Sn₆AsSe₃S₂ (No. 12) by r2SCAN+rVV10 -> unit cell volume 605.3 Å³, number of formula units Z 2
Ba4SnSiSe8 (Pm) by r²SCAN -> volume of the conventional unit cell 451.9 Å³, number of atoms in the cell 14
NbCuK₂S₄ (No. 70) by r²SCAN -> unit cell volume 1694 Å³, number of formula units Z 8
krypton (No. 225) by HSE06+D3 -> volume of the conventional unit cell 218.2 Å³, number of atoms in the cell 4, volume per atom 54.54 Å³
Ag₄EuSb₂ (No. 166) by MACE-MPA-0 (machine-learned potential) -> unit cell volume (hexagonal axes, Z = 3) 488.8 Å³, volume per atom 23.27 Å³
Zn₂Pt₃CdMg₂ (No. 71) by HSE06 -> cell volume 251.6 Å³, number of formula units Z 2
InGa3As4 (Pm) by GGA-PBEsol -> unit-cell volume 193.9 Å³, number of formula units Z 1
SmK₃Sb₂ (No. 72) by r2SCAN+rVV10 -> unit cell volume (24 atoms) 1013 Å³, volume per atom 42.19 Å³